Sc3In2YN6 (Amm2); DFT (r2SCAN); unit cell volume (24 atoms) 297.6 Å³